| Compound | Symmetry | Functional | Remark | Threshold energy for direct absorption of 1 per micrometer [eV] | Calculated absorption threshold measured from the band-gap energy [eV] | Threshold energy for direct absorption of 10 per micrometer [eV] | α at 589 nm (direct transitions only) [per μm] | Maximum theoretical PV efficiency for a 0.5-micrometer-thick absorber (direct absorption only) [%] |
|---|---|---|---|---|---|---|---|---|
| triclinic Zn₉Mn₃(PO₄)₈ | P1̄, no. 2 | r2SCAN+U shifted to the HSE06 gap | - | 6.16 | 1.75 | 7.23 | 0.00 | 0.0 |
| monoclinic Ge(SO₄)₂ | C2/c, no. 15 | r2SCAN+rVV10 shifted to the HSE06 gap | - | 6.45 | 0.38 | 7.35 | 0.00 | 0.0 |
| C12H20N2O | P21 | r2SCAN+rVV10 shifted to the HSE06 gap | - | 4.26 | 0.03 | 4.38 | 0.00 | 0.0 |
| PS2 | C2 | r2SCAN+rVV10 shifted to the HSE06 gap | - | 3.11 | 0.36 | 3.41 | 0.00 | 3.1 |
| trigonal BiTiSbO₆ | P312, no. 149 | r2SCAN shifted to the HSE06 gap | - | 3.80 | 0.67 | 4.07 | 0.00 | 1.3 |
| Mg2PdO4 | Cmmm | r2SCAN shifted to the HSE06 gap | - | 3.91 | 0.50 | 4.08 | 0.00 | 0.1 |
| monoclinic Rb₄HI₂Cl | P2/m, no. 10 | r2SCAN+rVV10 shifted to the HSE06 gap | - | 4.75 | 0.15 | 4.84 | 0.00 | 0.0 |
| K2YGaCl6 | R3 | r2SCAN+rVV10 shifted to the HSE06 gap | - | 4.71 | 0.05 | 4.84 | 0.00 | 0.0 |
| monoclinic Rb₃Cd₂FeCl₉ | C2/m, no. 12 | r2SCAN+U+rVV10 shifted to the HSE06 gap | - | 4.15 | 1.40 | 4.63 | 0.00 | 0.1 |
| monoclinic K₂Hg₂PtCl₈ | C2/m, no. 12 | r2SCAN shifted to the HSE06 gap with spin–orbit coupling | - | 3.11 | 0.23 | 5.33 | 0.00 | 3.2 |
| triclinic C₁₃H₁₄N₆O₃ | P1̄, no. 2 | r2SCAN+rVV10 shifted to the HSE06 gap | - | 4.28 | 0.03 | 4.60 | 0.00 | 0.0 |
| Ba4Ce3O10 | I4/mmm | r2SCAN shifted to the HSE06 gap | - | 4.82 | 0.48 | 5.04 | 0.00 | 0.0 |
| monoclinic GdDyO₂(OH)₂ | Pm, no. 6 | r2SCAN shifted to the HSE06 gap | 4f levels left out | 6.07 | 0.51 | 6.34 | 0.00 | 0.0 |
| rhombohedral CoSnF₆ | R3̄, no. 148 | r2SCAN+U shifted to the HSE06 gap | - | 5.34 | 1.16 | 6.55 | 0.00 | 0.0 |
| monoclinic CsPuH₂F₆ | C2/c, no. 15 | r2SCAN shifted to the HSE06 gap | - | 3.89 | 0.25 | 7.86 | 0.00 | 0.2 |
| monoclinic Ni(IO₃)₂ | P2₁, no. 4 | r2SCAN shifted to the HSE06 gap | - | 4.44 | 0.09 | 5.02 | 0.00 | 0.0 |
| trigonal BaTi(PO₄)₂ | P3̄m1, no. 164 | r2SCAN shifted to the HSE06 gap | - | 4.22 | 0.16 | 4.60 | 0.00 | 0.0 |
| rhombohedral AgMgF₃ | R3̄c, no. 167 | r2SCAN shifted to the HSE06 gap | - | 5.08 | 0.80 | 7.01 | 0.00 | 0.0 |
| trigonal Cs₃PmNb₂O₈ | P3̄m1, no. 164 | r2SCAN shifted to the HSE06 gap | 4f levels left out | 5.96 | 0.10 | 6.38 | 0.00 | 0.0 |
| monoclinic C₄H₆CaN₆O₈P₂ | P2₁/c, no. 14 | r2SCAN+rVV10 shifted to the HSE06 gap | - | 6.62 | 0.02 | 6.69 | 0.00 | 0.0 |
| monoclinic Li₂CuF₅ | C2/c, no. 15 | r2SCAN shifted to the HSE06 gap | - | 3.80 | 0.06 | 4.28 | 0.00 | 0.2 |
| orthorhombic Gd₃AcV₄O₁₆ | C222, no. 21 | r2SCAN shifted to the HSE06 gap | - | 4.79 | 0.25 | 5.19 | 0.00 | 0.0 |
| monoclinic C₇H₆CoN₄ | C2/c, no. 15 | r2SCAN+rVV10 shifted to the HSE06 gap | - | 4.13 | 0.02 | 4.19 | 0.00 | 0.0 |
| K3Na3MgCl8 | R-3m | r2SCAN+rVV10 shifted to the HSE06 gap | - | 6.50 | 0.02 | 7.31 | 0.00 | 0.0 |